First-principles data

According to r2SCAN+U+rVV10, V(AsO4)F (Pna21) has a volume of the unit cell (56 atoms) of 855.7 Å³ and a volume per atom of 15.28 Å³.
According to PBEsol, Nb4W2CoNi (R-3m) has a unit cell volume (hexagonal axes) of 369.3 Å³ and a number of atoms in the cell of 24.